{"compound": "Ba3O8ScTi2", "space_group": "P-3m1, trigonal", "method": "r²SCAN+U", "cell volume [Å³]": 222.5, "number of formula units Z": 1}
{"compound": "CdHgSe3Zn", "space_group": "Imm2, orthorhombic", "method": "LDA", "cell volume (Z = 2) [Å³]": 307.2}
{"compound": "AuBa2BrO2", "space_group": "R-3m, rhombohedral", "method": "BEEF-vdW", "cell volume (hexagonal axes) [Å³]": 510.1, "number of atoms in the cell": 18}
{"compound": "O6Sc2SiZn", "space_group": "R3, rhombohedral", "method": "LDA+U", "cell volume (hexagonal axes) [Å³]": 295.3, "number of atoms in the cell": 30, "volume per atom [Å³]": 9.844}